r2SCAN+U, scaled to measurement predicts that Mg(IO3)2 (P21) has a r2SCAN+U-derived photon energy of Mn(II) emission of 1.85 eV.